{"formula": "Ba5NiAg", "sg": "C2/c, no. 15", "xc": "r²SCAN", "NN Ba–Ni separation [Å]": 2.97, "NN Ba–Ag separation [Å]": 3.33}
{"formula": "WMo2", "sg": "I4/mmm, no. 139", "xc": "r²SCAN", "Mo–Mo nearest-neighbor distance [Å]": 2.73, "NN W–Mo separation [Å]": 2.73}
{"formula": "Cu2CdTe3O8Cl2", "sg": "P2/c", "xc": "r²SCAN+U+rVV10", "NN Te–O separation [Å]": 1.88, "NN Cu–O separation [Å]": 1.91, "NN Cd–O separation [Å]": 2.30, "NN Cd–Cl separation [Å]": 2.56}
{"formula": "TiV2Ru", "sg": "Immm, no. 71", "xc": "r²SCAN", "NN Ti–Ru separation [Å]": 2.56, "V–V nearest-neighbor distance [Å]": 2.57}
{"formula": "ordered Hf0.5Ti2.5Fe2", "sg": "P4/mmm, no. 123", "xc": "r²SCAN", "NN Ti–Fe separation [Å]": 2.55, "Hf–Hf nearest-neighbor distance [Å]": 2.96}
{"formula": "Li4Ag4Al", "sg": "I4/mmm, no. 139", "xc": "r²SCAN", "NN Ag–Al separation [Å]": 2.69, "NN Li–Ag separation [Å]": 2.75}
{"formula": "TlNpO3", "sg": "P4/mbm, no. 127", "xc": "r²SCAN", "NN Np–O separation [Å]": 2.00, "NN Tl–O separation [Å]": 3.07}
{"formula": "Ra2US4", "sg": "Pbam, no. 55", "xc": "r²SCAN+rVV10", "NN U–S separation [Å]": 2.65, "NN Ra–S separation [Å]": 3.18}
{"formula": "Y5Rh2Ir", "sg": "Pbam, no. 55", "xc": "r²SCAN", "NN Y–Ir separation [Å]": 2.73, "NN Y–Rh separation [Å]": 2.84}
{"formula": "Cs4Zn2PbSn", "sg": "Amm2, no. 38", "xc": "r²SCAN", "NN Zn–Sn separation [Å]": 2.58, "NN Zn–Pb separation [Å]": 2.64, "NN Cs–Zn separation [Å]": 3.85}
{"formula": "C5H8N4O6", "sg": "P-1, no. 2", "xc": "r²SCAN+rVV10", "NN H–O separation [Å]": 0.98, "NN H–N separation [Å]": 1.01, "NN C–H separation [Å]": 1.08, "NN C–O separation [Å]": 1.23, "NN O–N separation [Å]": 1.23, "NN C–N separation [Å]": 1.31}
{"formula": "CaLaPt4", "sg": "F-43m, no. 216", "xc": "r²SCAN", "Pt–Pt nearest-neighbor distance [Å]": 2.73, "NN Ca–Pt separation [Å]": 3.21, "NN La–Pt separation [Å]": 3.21}
{"formula": "La3PdCu2In3", "sg": "P-62m, no. 189", "xc": "r²SCAN", "NN Pd–In separation [Å]": 2.83, "NN Cu–In separation [Å]": 2.95, "NN La–Cu separation [Å]": 3.12}
{"formula": "Ba2Gd2Si4O13", "sg": "C2/c, no. 15", "xc": "r²SCAN", "NN Si–O separation [Å]": 1.59, "NN Gd–O separation [Å]": 2.29, "NN Ba–O separation [Å]": 2.67}
{"formula": "Fe3AuO", "sg": "Cmcm, no. 63", "xc": "r²SCAN", "NN Fe–O separation [Å]": 2.04, "NN Fe–Au separation [Å]": 2.61}
{"formula": "Na3LaNp2Se6", "sg": "C2/m, no. 12", "xc": "r²SCAN+rVV10", "NN Np–Se separation [Å]": 2.94, "NN La–Se separation [Å]": 3.00, "NN Na–Se separation [Å]": 3.01}